First-principles data

| Formula | Symmetry | Case | Method | Remark | Result | expt. |
|---|---|---|---|---|---|---|
| FeCo2 | I4/mmm, #139 | - | r2SCAN | - | heat of formation -0.14 eV/atom | - |
| C12A7 electride (Ca6Al7O16) | - | calcium vacancy migration, path: the easiest | r²SCAN on a learned potential's paths | - | diffusion barrier 1.64 eV | - |
| Cs2MoOBr5 | I4mm | - | PBEsol+DMFT | - | largest screened d-shell local moment in the paramagnetic phase 0.942 μB; maximum instantaneous local moment of a d shell 1.766 μB | - |
| Mg2Zr2CuAgAu2 | P-4m2 | - | r2SCAN | - | electric field gradient (EFG) Vzz at magnesium nuclei 0.03 ×10²¹ V/m²; electric field gradient (EFG) Vzz at zirconium nuclei -0.84 ×10²¹ V/m²; EFG asymmetry parameter η at the Zr site 0.73; size of the Zr NMR quadrupolar coupling CQ 3.59 MHz; highest NQR transition frequency for Zr 0.992 MHz; electric field gradient (EFG) Vzz at copper nuclei 0.05 ×10²¹ V/m² | - |
| Na2NiGaF7 | Imma, #74 | - | r²SCAN+U | - | average spin moment per Ni atom including induced moments 2 μB | - |
| NbV3(PO4)6 | P1 | - | r²SCAN+U | - | average electron effective mass 27.00 m0 | - |
| AgCd2GaO4 | Ama2, #40 | - | PBEsol | - | optical reflectance for 589 nm light 13.76 %; n(589 nm) 2.012; extinction coefficient κ (λ = 589 nm) 0.509; n(193 nm) 1.905; extinction coefficient κ (λ = 193 nm) 0.754 | - |
| TiPdGe | Pnma, #62 | electrons in the conduction band | r²SCAN with spin–orbit coupling | The undoped crystal's own electrons and holes change the coefficient by 10 μV/K or more up to 10²⁰ per cm³ at 300 K, up to 10²¹ at 600 K and up to 10²¹ at 900 K, and the second set's often at heavier doping and lower temperature too. Those values, of which some even have their sign reversed, hang on the overlap, and on giving electrons and holes the same relaxation time. HSE06 gives these bands no gap | S (300 K, doping 1e+18 cm⁻³) 20 μV K⁻¹; S (300 K, doping 1e+19 cm⁻³) 17 μV K⁻¹; S (300 K, doping 1e+20 cm⁻³) -12 μV K⁻¹; S (300 K, doping 1e+21 cm⁻³) -40 μV K⁻¹ | - |
| C16H39NaO6Si3 | R3 | - | r²SCAN+rVV10 | - | incompressibility 8 GPa | - |
| hafnon (HfSiO4) | - | F_O-Si_Hf | HSE06 | - | ε(2+/1+) − Ev 0.39 eV; Ec − ε(2+/1+) 6.85 eV; ε(1+/0) − Ev 4.62 eV; Ec − ε(1+/0) 2.62 eV; ε(0/1-) − Ev 5.08 eV; Ec − ε(0/1-) 2.16 eV | - |
| Na2ScSbTe4 | P2/m, #10 | - | r2SCAN | without LO-TO splitting | maximum zone-center phonon frequency (no LO-TO splitting) 219 cm⁻¹ | - |
| AuCl | I4_1/amd, #141 | Se_Cl | r²SCAN+rVV10 with HSE06 band edges | - | unpaired-spin count for q = 0 1; unpaired-spin count for q = -1 0.00 | - |
| VFeRu | P-3m1, #164 | - | r2SCAN | - | interband part of Im ε(ω) at a photon energy of 0.5 eV 127; interband part of Im ε(ω) at a photon energy of 0.75 eV 48; interband part of Im ε(ω) at a photon energy of 1 eV 37; interband part of Im ε(ω) at a photon energy of 1.25 eV 40; interband part of Im ε(ω) at a photon energy of 1.5 eV 36; interband part of Im ε(ω) at a photon energy of 2 eV 32 | - |
| Sr3CaTe4 | Cmmm | - | r²SCAN+D3(BJ) | - | heat of formation -2.02 eV/atom | - |
| Y5GeS4 | I4/m, #87 | - | r2SCAN | - | ⟨q_Bader⟩(Y) 1.75 e; ⟨q_Bader⟩(Ge) -2.17 e; ⟨q_Bader⟩(S) -1.65 e | - |
| cinnabar-type HgO | - | - | HSE06+D3 | - | average electron effective mass 1.20 m0 | - |
| Ga6PSb5 | Pmm2, #25 | Al_Ga (site 3 of 4), substitution level 1/24 | r2SCAN | - | substitution energy -0.04 eV | - |
| Na2Fe2NpO6 | Cm, #8 | - | HSE06 | - | magnitude of the largest Fe magnetic moment within atomic spheres 3.47 μB; magnitude of the largest Np magnetic moment within atomic spheres 1.15 μB; magnitude of the largest O magnetic moment within atomic spheres 0.14 μB | - |
| YAl2N3 | Imm2, #44 | - | PBEsol | - | low-frequency dielectric constant 11.6 | - |
| Mn2Fe3 | P4/mmm, #123 | - | r2SCAN | - | Re εr at 633 nm wavelength -3.4; imaginary dielectric function ε2(633 nm) 29 | - |
| RuPd2In3 | P4/mmm | - | r2SCAN | metallic, and in good metals electrons carry most of the heat | K/μ 2.90; P-wave velocity VP 4.50 km/s; shear wave velocity 2.19 km/s; average speed of sound 2.46 km/s; θD 284 K; minimal lattice thermal conductivity (k_min) 0.74 W/m-K | - |
| CaO | P6_3/mmc, #194 | - | WC | - | calculated Eg^dir 3.048 eV | CaO (NaCl type, Fm-3m): smallest direct gap = 6.88 eV (single crystal, 2 K, direct gap at X point) |
| CrNb2O6 | C2/c, #15 | 300 K | r²SCAN+U | - | ω at 50% κph accumulation 65 cm⁻¹; ω at 90% κph accumulation 226 cm⁻¹ | - |
| Hf2BiSb | P4mm | - | r2SCAN | - | ρλ product along the least favorable axis 18.3 ×10⁻¹⁶ Ω m² | - |